Computed values

r2SCAN predicts that monoclinic potassium hexafluoroyttrate has a computed energy gap of 7.41 eV.
r2SCAN+rVV10 predicts that amorphous Si₀.₅₉P₀.₂₇Al₀.₁₄O₂.₀₆ (remark: a learned potential made the glass; this method failed its lab check; its conductivities tend to be low) has a 100 K thermal conductivity by the Allen-Feldman (AF) method of 0.433 W/m·K, a 150 K thermal conductivity by the Allen-Feldman (AF) method of 0.595 W/m·K, a 200 K thermal conductivity by the Allen-Feldman (AF) method of 0.709 W/m·K, a 250 K thermal conductivity by the Allen-Feldman (AF) method of 0.791 W/m·K, a 400 K thermal conductivity by the Allen-Feldman (AF) method of 0.942 W/m·K and a 500 K thermal conductivity by the Allen-Feldman (AF) method of 0.998 W/m·K.